Computed values

crystal & space group & system & functional & remark & result \\
\hline
CdInSbSe & R3m & T = 600 K & r2SCAN+rVV10 & - & lattice thermal conductivity along the a axis within a single 100 nm grain 1.6 W/m·K; κ$_L$ along b in a single 100 nm grain 1.6 W/m·K; c-axis κ$_{ph}$ within one 100 nm crystallite 1.4 W/m·K \\
η-Hf$_3$N$_2$ & - & - & DFT-r2SCAN & - & D(E$_F$) 0.25 per eV per atom \\
ordered Hf$_{0.5}$Zr$_{0.5}$O$_2$ & Pc & defect pair of a vacant Hf site and W on the Hf site, ordered mixed crystal & DFT-r2SCAN & W_Hf–v_Hf can rearrange into a lower defect; v_Hf can rearrange into a lower defect; a level of W_Hf–v_Hf may be missing & binding energy ((W$_\text{Hf}$–Va$_\text{Hf}$)$^{2-}$ from W$_\text{Hf}^{2+}$ + Va$_\text{Hf}^{4-}$, isolated defects minus complex) 1.62 eV; binding energy ((W$_\text{Hf}$–Va$_\text{Hf}$)$^{3-}$ from W$_\text{Hf}^{+}$ + Va$_\text{Hf}^{4-}$, isolated defects minus complex) 0.84 eV \\
GeO$_2$ (germanium dioxide) & Pbcn & start: r²SCAN, carriers: holes & G0W0 from r2SCAN, with spin-orbit coupling where it matters, at 300 K & - & valence-band density of states mass from G₀W₀ 4.96 mₑ \\
SiBCNH$_3$Cl$_5$ & P2$_1$/m & - & r2SCAN+rVV10 & elastically unstable & stiffness coefficient c$_{44}$ 0.3 GPa; stiffness coefficient c$_{55}$ 6.4 GPa; stiffness coefficient c$_{66}$ 1.3 GPa; stiffness coefficient c$_{15}$ 2.4 GPa; stiffness coefficient c$_{25}$ 0.1 GPa; stiffness coefficient c$_{35}$ -1.6 GPa \\
Ti10CuGa2Sb5 & Cm & - & r2SCAN+rVV10 & - & density 6.92 g cm⁻³; E$_{hull}$ (compound itself excluded from the hull) 3 meV per atom; cohesive energy of the solid 4.66 eV/atom; DOS at the Fermi level 0.58 per eV per atom \\
Li3PuTi2Se6 & C2/m & - & DFT-r2SCAN & - & worst-axis ρ$_{0λ}$ 782 ×10⁻¹⁶ Ω m²; current spin polarization 100 % \\
HfZn$_7$ & Fm$\bar{3}$m & - & DFT-PBEsol & - & K$_0$ 94 GPa \\
MnCo4Pt & P2/m & - & DFT-PBEsol & - & D(E) averaged from about 0.2 eV below to about 0.2 eV above E$_F$ 0.962 states/eV per atom; spin polarisation in the vicinity of the Fermi level -44.37 %; maximum local spin moment 2.778 Bohr magnetons \\
ZnMnTe$_2$ & P$\bar{4}$m2 & - & r2SCAN+rVV10 and PBEsol+U & - & stiffness coefficient c$_{11}$ 72.7 GPa; stiffness coefficient c$_{12}$ 25.5 GPa; stiffness coefficient c$_{13}$ 40.0 GPa; stiffness coefficient c$_{33}$ 65.1 GPa; stiffness coefficient c$_{44}$ 21.9 GPa; stiffness coefficient c$_{66}$ 11.0 GPa \\
TiV$_2$Ru$_5$B$_2$ & P4/mbm & - & DFT-r2SCAN & - & minimum ruthenium–boron bond distance d$_{min}$ 2.14 angstrom; minimum titanium–ruthenium bond distance d$_{min}$ 2.54 angstrom; minimum vanadium–boron bond distance d$_{min}$ 2.57 angstrom \\
TiMnCoSn & F$\bar{4}$3m & T = 600 K & DFT-r2SCAN & - & lattice thermal conductivity κ$_L$ 1.7 W/m·K; isotopically pure lattice thermal conductivity 1.7 W/m·K; lattice contribution to the thermal conductivity with 100 nm grains 1.5 W/m·K; thermal diffusivity α (lattice only) 0.62 mm²/s; isochoric volumetric heat capacity 2.70 MJ/(m³ K); heat-capacity-weighted relative anharmonic linewidth (% of phonon frequency) 6.1 \\
amorphous In-Zn-Ga-Si-O (cation ratio In:Zn:Ga:Si = 65:18:11:6) & - & - & r2SCAN+rVV10 & a learned potential made the glass & density 6.35 g cm⁻³ \\
Sr2Ir4GeSb3 & P-4m2 & - & DFT-r2SCAN & - & Ge NQCC (absolute value) 33.0 MHz; highest Ge NQR frequency 5.50 MHz \\
YPdZn & Cmcm & - & WC & - & D(E) averaged from about 0.2 eV below to about 0.2 eV above E$_F$ 0.568 states/eV per atom \\
CsYHgBr$_6$ & P312 & - & DFT (LDA) & doubtful: it relaxed to a cell whose proportions differ from the given one's by over 8% & average volume per atom 36 Å3/atom \\
ordered Cs$_{0.5}$K$_{1.5}$S & Fmmm & - & DFT-HSE06 & - & E$_{form}$ -1.1 eV/atom \\
O3-NaRhO$_2$ & - & - & DFT-r2SCAN & - & energy spacing of the two uppermost valence bands 0.66 eV \\
ordered In$_{0.75}$Al$_{0.25}$As(102) & I$\bar{4}$2m & - & RPBE & relaxed again to a volume 8% larger than its try's & adsorption energy of atomic hydrogen at the GGA-RPBE level 0.61 eV \\
Mn3Fe2Ge3O12 & Ia-3d & - & r2SCAN+U & - & θ$_{CW}$ -80 K \\
AgMoO$_2$(PO$_4$) & P2$_1$/c & Sr on the Ag site, Wyckoff 4e, fractional coordinates (0.08, 0.21, 0.13), defect formation energy minimized over allowed chemical potentials & r2SCAN with HSE06 band edges & further charges may be stable & formation energy ΔE$_f$ with the Fermi level at the center of the bandgap -0.11 eV \\
ZrMo$_2$O$_8$ (zirconium molybdate) & C2/m & O self-interstitial & r2SCAN+rVV10 with HSE06 band edges & - & zero-phonon transition energy for electron capture by the q = +1 defect 2.85 eV; E$_{rel}$ (e⁻ capture at q = +1) 1.50 eV; mean phonon energy ħω for electron capture at q = +1 65 meV; lower bound on the Huang–Rhys factor S for electron capture in charge state +1 22.9; luminescence band maximum for radiative capture of an electron by the defect with charge +1 1.35 eV \\
Cu1 S3 Sn1 Y1 & P2₁/m & +3% biaxial strain in the (001) plane & WC & - & calculated E$_{gap}$ 1.2 eV \\
Hg$_3$Zn$_2$Al & Cmmm & - & DFT-r2SCAN & doubtful: two programs disagree under PBEsol & b lattice parameter 15.45 angstrom \\
Sr$_4$RhNbO$_8$ & Cmmm & hole-type charge carriers & r2SCAN + SOC & - & absolute Seebeck coefficient S(T = 900 K) at doping level N = 1e+18 cm⁻³ 771 uV/K; absolute Seebeck coefficient S(T = 900 K) at doping level N = 1e+19 cm⁻³ 573 uV/K; absolute Seebeck coefficient S(T = 900 K) at doping level N = 1e+20 cm⁻³ 375 uV/K; absolute Seebeck coefficient S(T = 900 K) at doping level N = 1e+21 cm⁻³ 182 uV/K \\
ordered Mg$_{0.25}$Zn$_{0.75}$GeAs$_2$ & P1 & - & DFT-HSE06 & - & density 4.947 g cm⁻³; average distance from each atom to its closest neighbor 2.445 angstrom; lattice parameter a 6.627 angstrom; b lattice parameter 6.939 angstrom; lattice parameter c 8.105 angstrom; mean distance d$_{avg}$ of the 4 nearest atoms from the Ge site 2.439 angstrom \\
LaTeO$_4$F & C2/m & - & DFT-PBEsol & without LO-TO splitting & highest Γ-point phonon frequency 826 cm-1 \\
SnNb$_5$Se$_8$ & C2/m & - & DFT-r2SCAN & - & interband ε$_2$ at 0.5 eV 39; interband ε$_2$ at 0.75 eV 23; interband ε$_2$ at 1 eV 23; interband ε$_2$ at 1.25 eV 24; interband ε$_2$ at 1.5 eV 20; interband ε$_2$ at 2 eV 16 \\
MgCoBO4 & Pnma & Pr on Mg's site & r2SCAN with HSE06 band edges & - & E$_{ZPL}$ (hole capture, initial charge 0) 3.27 eV; Franck–Condon relaxation energy on hole trapping by the 0 charge state 0.45 eV; average phonon energy ⟨ħω⟩ for hole trapping at a defect of charge 0 77 meV; lower-bound estimate of the Huang–Rhys parameter S for hole trapping in charge state 0 5.8; classical hole capture barrier (q = 0) 4.43 eV; luminescence peak if a centre of charge 0 captures a hole radiatively 2.82 eV \\
CsCo$_2$P$_2$ & I4/mmm & - & DFT (LDA) & doubtful: it includes the strain energy of another functional's geometry & E$_{form}$ -0.6 eV/atom \\
Ca$_6$CoN$_5$ & P6$_3$/mcm & T = 600 K & DFT-r2SCAN & - & 3rd-order/2nd-order force ratio in percent for thermal displacements with classical statistics 25; percentage contribution of four-phonon processes to the scattering of heat-carrying phonons 17; percentage contribution of tunneling to thermal conductivity 25 \\
NiSc$_6$Br$_{10}$ & P$\bar{1}$ & - & r2SCAN+rVV10 shifted to the HSE06 gap & - & calculated E$_{onset}$ − E$_g$ 0.10 eV; photon energy at which the direct absorption coefficient reaches 10 μm⁻¹ 1.37 eV; absorption coefficient at 589 nm from direct transitions 5.3 per μm; photovoltaic efficiency limit of a 0.5 μm film from direct optical transitions 29.5 % \\